r²SCAN+rVV10 gives Cs3Y2Br9 [R-3c, no. 167] an effective mass of conduction electrons within the a–b plane of 14 mₑ and a conduction-band effective mass along c of 1.8 mₑ.
r2SCAN meta-GGA gives La3SbN2 [Pmmn, no. 59] a conduction-band effective mass along a of 0.12 mₑ, a conduction-band effective mass along c of 0.24 mₑ and a conduction-band effective mass along b of 1.1 mₑ.
r2SCAN meta-GGA predicts that CaWO4 [I41/a] has an effective mass of conduction electrons within the a–b plane of 3.1 mₑ and a conduction-band effective mass along c of 6.3 mₑ.
r²SCAN+rVV10 gives C9H15N3O [P-1, no. 2] a conduction-band effective mass 7° off the ac-plane normal of 2.2 mₑ, an electron mass 4° off the a-axis of 3.5 mₑ and an effective electron mass at 2° to the ab-plane normal of 40 mₑ.
r²SCAN+U+rVV10 gives Mn2Br3F [C2/m, no. 12] a conduction-band effective mass along b of 0.74 mₑ.
r²SCAN+rVV10 predicts that K2LaYS4 [P2/m, no. 10] has an electron mass 6° off the a-axis of 0.59 mₑ, a conduction-band effective mass along b of 0.63 mₑ and an effective electron mass at 6° to the ab-plane normal of 0.81 mₑ.
r²SCAN+rVV10 gives C8H2Cl2N2O2 [Pnma, no. 62] a conduction-band effective mass along b of 2.3 mₑ, a conduction-band effective mass along a of 2.3 mₑ and a conduction-band effective mass along c of 3.0 mₑ.
r²SCAN+rVV10 predicts that TlReOCl4 [C2/m, no. 12] has a conduction-band effective mass along b of 0.27 mₑ, an electron mass 8° off the c-axis of 15 mₑ and an electron mass in a direction 8° away from the perpendicular to the b–c plane of 47 mₑ.